Computed values

[r2SCAN] Chevrel phase TmMo₆Se₈: average volume per atom = 20 A^3/atom
[r2SCAN] huntite-type LuAl₃(BO₃)₄: conduction-band effective mass = 2.60 m0
[r²SCAN shifted to the HSE06 gap] K3LiCd2H8 [P-3m1]: n(0) = 1.78, electronic part of the relative permittivity (εel) = 3.15, real refractive index (589 nm) = 1.83, optical anisotropy Δn in the long-wavelength limit = 0.002, double refraction for 589 nm light = 0.000, Abbe number (νd) = 22
[r²SCAN+U] strontium lanthanum nickel oxide (SrLaNiO₄) [I4mm, #107]: shear modulus = 77.2 GPa, modulus of elasticity in tension = 197 GPa, Poisson's ratio (μ) = 0.28, calculated density = 6.37 g/cm^3, bulk modulus B = 146 GPa, Ranganathan–Ostoja-Starzewski anisotropy index = 0.11
[phonons at Γ and the response to a field (r²SCAN)] potassium copper telluride (KCuTe) [P6₃/mmc, #194]: relative permittivity εr (static, AMSET input) = 8.9, effective POP energy = 19 meV
[r²SCAN+rVV10] cesium lead indium chloride (CsPb₂InCl₈) [P1̄, #2]: calculated min. direct gap = 3.70 eV, bandgap calculated with spin–orbit coupling (SOC) = 3.44 eV
[r²SCAN+U shifted to the HSE06 gap] thallium manganese aluminum fluoride (TlMnAlF₆) [P312, #149]: E_onset (direct absorption, α = 1/μm) = 5.71 eV, calculated absorption threshold measured from the band-gap energy = 0.20 eV, E_onset (direct absorption, α = 10/μm) = 6.96 eV, α at 589 nm (direct transitions only) = 0.00 per μm, η_max of an ideal 0.5 μm thick solar cell (direct transitions only) = 0.0 %
[r2SCAN] rubidium thallium oxide (Rb₃TlO₃) [P2₁/c, #14]: hole effective mass along the b axis = 23 m0, hole effective mass mh* at 10° from the (100) normal = 39 m0
[r²SCAN+rVV10] barium aluminum arsenide (Ba₃AlAs₃) [Cmce, #64]: nearest-neighbour bond length d(Al–As) = 2.50 Å, nearest-neighbour bond length d(Ba–As) = 3.28 Å, nearest-neighbour bond length d(Ba–Al) = 3.32 Å
[optB88-vdW] vanadium diselenide (VSe₂) [P6̄m2, #187]: net magnetization = 0.3 μ_B/atom
[r2SCAN] Hf₄C₂S [R3̄m, #166]: DOS at the Fermi level = 0.26 per eV per atom
[HSE06+SOC] Ga₀.₃₇₅In₀.₆₂₅As/In₀.₆₂₅Al₀.₁₂₅Ga₀.₂₅As, coherently strained to (001)-oriented InAs₀.₅P₀.₅: conduction band offset Ec(In₀.₆₂₅Al₀.₁₂₅Ga₀.₂₅As) − Ec(In₀.₆₂₅Ga₀.₃₇₅As) = 0.133 eV, valence band offset Ev(In₀.₆₂₅Ga₀.₃₇₅As) − Ev(In₀.₆₂₅Al₀.₁₂₅Ga₀.₂₅As) = 0.064 eV, calculated band gap of Ga0.375In0.625As = 0.412 eV, calculated band gap of In₀.₆₂₅Al₀.₁₂₅Ga₀.₂₅As = 0.609 eV
[r²SCAN+rVV10] Sr2Ca2Bi2O [I4/mmm]: vibrational free energy F_vib at T = 50 K = 26 meV/atom, vibrational free energy F_vib at T = 100 K = 20 meV/atom, vibrational free energy F_vib at T = 200 K = -3 meV/atom, vibrational free energy F_vib at T = 298 K = -38 meV/atom, vibrational free energy F_vib at T = 600 K = -188 meV/atom, vibrational free energy F_vib at T = 1000 K = -447 meV/atom
[r²SCAN+rVV10] chloroaniline (C₆H₆ClN) [P2₁/c, #14]: nearest-neighbour bond length d(C–H) = 1.08 Å, nearest-neighbour bond length d(C–N) = 1.33 Å, nearest-neighbour bond length d(C–Cl) = 1.82 Å
[r²SCAN+rVV10] ordered TiS₀.₅SeTe₀.₅ [P3m1, #156]: wavenumber of the lowest-lying optical phonon at the Brillouin zone centre (negative if imaginary) = 27.72 1/cm
[r²SCAN with HSE06 band edges] strontium aluminum oxide (Sr₂Al₂O₅) [Ima2, #46], Ti_Al defect, position 4a, x/a = 0, y/b = 0, z/c = 0.5 (remark: further charges may be stable): zero-phonon line energy E_ZPL for capture of a hole by the defect with charge 0 = 3.41 eV, E_rel (h⁺ capture at q = 0) = 1.15 eV, ⟨ħω⟩ (h⁺ capture, initial q = 0) = 75 meV, Huang–Rhys factor (lower bound) for hole capture in the 0 charge state = 15.3, classical NMP hole-capture barrier (initial charge state 0) = 1.12 eV, peak emission energy Eem for hole capture at charge 0 (if radiative) = 2.27 eV
[r²SCAN+rVV10] delafossite PtCoO₂(0001)/orthorhombic barium titanate (100) junction, coincidence cell 2 (remark: this method failed a lab check: work of separation): work of separation per unit area = 2.89 J/m^2
[r2SCAN] lithium tantalate (LiTaO₃) [P2₁3, #198]: elastic stiffness constant C11 = 205 GPa, elastic stiffness constant C12 = 91.1 GPa, elastic stiffness constant C44 = 65.4 GPa
[r2SCAN] Ba-Sr-Mg compound Ba₂Sr₂Mg [I4/mmm, #139]: saturation magnetic polarisation Js = 0.022 T, spin polarization at the Fermi level = -13 %
[r2SCAN] potassium hexafluoroyttrate (K₃YF₆) [P2₁/c, #14]: mean on-site force constant Φii of K = 46 N/m, mean on-site force constant Φii of Y = 303 N/m, mean on-site force constant Φii of F = 75 N/m
[r2SCAN] Cu₂ZnSnSe₂Te₂ [C2, #5], ε_[001] = +1.5%, uniaxial: lattice parameter a = 13.18 Å, lattice constant b = 5.880 Å, c-axis lattice parameter = 5.990 Å, calculated density = 5.807 g/cm^3, nearest-neighbor distance averaged over all atoms = 2.492 Å, distance from selenium to the closest atom in its first coordination shell = 2.421 Å
[r²SCAN+SOC] cadmium beryllium oxide (Cd₂BeO₃) [Cmc2₁, #36]: r²SCAN bandgap including SOC = 1.18 eV
[HSE06] rubidium silver rhodium fluoride (Rb₂AgRhF₆) [Fm3̄m, #225]: calculated min. direct gap = 3.85 eV, bandgap calculated with spin–orbit coupling (SOC) = 3.65 eV, calculated lowest direct energy gap with spin–orbit effects = 3.73 eV
[r²SCAN+rVV10 with HSE06 band edges] Zr(0001) on Ca-ended CaZrO3(010) (orthorhombic perovskite structure): n-type barrier height = 0.73 eV